{"formula": "RbNaSb2S4", "sg": "P2/c, no. 13", "xc": "r2SCAN+rVV10", "magnetic moment [μB/atom]": 0.00}
{"formula": "Na6H2TeS", "sg": "P4/mmm, no. 123", "xc": "r2SCAN+rVV10", "magnetic moment [μB/atom]": 0.00}